PBEsol run on tetragonal Ge2SeTe (No. 122) finished: unit-cell volume (16 atoms) = 459.5 Å³
rev-vdW-DF2 run on tetragonal TlAgTe2 (No. 119) finished: conventional cell volume = 234.3 Å³, number of atoms in the cell = 8
LDA run on rhombohedral InBN2 (No. 160) finished: unit-cell volume (hexagonal axes) = 122.9 Å³, number of formula units Z = 3, volume per atom = 10.24 Å³
r²SCAN+rVV10 run on monoclinic Hg2PCl2 (No. 12) finished: conventional cell volume = 471.2 Å³, number of formula units Z = 4, volume per atom = 23.56 Å³
PBEsol run on HfZrO4 (No. 7) finished: volume of the unit cell (12 atoms) = 133.2 Å³
PBEsol run on orthorhombic NbW4Mo (No. 35) finished: volume of the unit cell = 190.5 Å³, number of formula units Z = 2, volume per atom = 15.88 Å³
HSE06 run on rhombohedral Cd2TiNbO6 (No. 148) finished: volume of the unit cell (hexagonal axes, Z = 6) = 888.0 Å³
MACE-MPA-0 (machine-learned potential) run on monoclinic RuFeS4 (No. 10) finished: cell volume V (6 atoms) = 88.31 Å³
LDA run on trigonal GaAlAs2 (No. 156) finished: conventional cell volume = 90.36 Å³, number of atoms in the cell = 4
r2SCAN run on monoclinic Ti3NbMn (No. 12) finished: conventional cell volume (20 atoms) = 315.4 Å³
r²SCAN+rVV10 run on monoclinic CoPtS4 (No. 10) finished: unit cell volume = 97.92 Å³, number of formula units Z = 1
r²SCAN+U run on orthorhombic TmMnO3 (No. 62) finished: unit cell volume = 220.2 Å³, number of formula units Z = 4, volume per atom = 11.01 Å³
SevenNet-0+D3(BJ) (machine-learned potential) run on monoclinic TaSe2H (No. 8) finished: conventional cell volume (Z = 2) = 145.4 Å³
r²SCAN+U run on orthorhombic PrCuO3 (No. 74) finished: volume of the unit cell (Z = 4) = 227.2 Å³, volume per atom = 11.36 Å³
SevenNet-0+D3(BJ) (machine-learned potential) run on orthorhombic GeAs2 (No. 55) finished: volume of the conventional unit cell (24 atoms) = 557.2 Å³
r2SCAN run on rhombohedral LuZrO3F (No. 166) finished: unit cell volume (hexagonal axes, Z = 6) = 420.5 Å³
PBEsol run on rhombohedral ScTi2Ge2N6 (No. 166) finished: volume of the unit cell (hexagonal axes) = 360.4 Å³, number of atoms in the cell = 33, volume per atom = 10.92 Å³
r2SCAN run on Pd2Sc2O7 (Fd-3m) finished: cell volume (Z = 8) = 943.4 Å³
r2SCAN run on orthorhombic CaAgSn (No. 44) finished: cell volume = 886.3 Å³, number of atoms in the cell = 36
r²SCAN+U run on monoclinic Ti3NbO8 (No. 12) finished: volume of the conventional unit cell = 523.2 Å³, number of formula units Z = 4
PBE+SOC run on bcc W finished: cell volume V (2 atoms) = 32.31 Å³, volume per atom = 16.15 Å³
r2SCAN run on monoclinic La2NiSi2 (No. 12) finished: cell volume (Z = 4) = 449.0 Å³
MACE-MPA-0 (machine-learned potential) run on tetragonal Na6BiAs (No. 123) finished: conventional cell volume = 204.6 Å³, number of formula units Z = 1, volume per atom = 25.58 Å³
PET-MAD-S 1.6 (machine-learned potential) run on Cu4Zn2Sn2Se7S (P1) finished: unit cell volume = 364.2 Å³, number of formula units Z = 1